r2SCAN predicts that ScHf4NbTc2O (P4/mmm) has a heat of formation of -0.90 eV per atom.
HSE06 gives NbRh8 (I4/mmm, #139) (remark: doubtful: it includes the strain energy of another functional's geometry) a heat of formation of -0.31 eV per atom.